{"compound": "FeCo4Ni3", "space_group": "No. 115", "method": "DFT (PBEsol)", "volume of the unit cell [Å³]": 83.90, "number of formula units Z": 1}
{"compound": "Sr2ZnMoO6", "space_group": "I4/m", "method": "r²SCANh", "cell volume V (Z = 2) [Å³]": 246.4}
{"compound": "GaTi4Ge2SbO16", "space_group": "No. 51", "method": "r²SCAN+rVV10", "unit cell volume [Å³]": 492.5, "number of atoms in the cell": 48}
{"compound": "Li3FeCr2O6", "space_group": "C2/m", "method": "r²SCAN+U", "cell volume [Å³]": 212.6, "number of formula units Z": 2, "volume per atom [Å³]": 8.860}